a BaF2(111) (Fm-3m)/Ni(111) (Fm-3m) junction was studied in r2SCAN+rVV10 (remark: an idealized interface; this method failed its lab check), where its clamped-ion inverse interface capacitance equals -1.5 m²/F and its ΔEOT (frozen ions) equals -0.5 Å.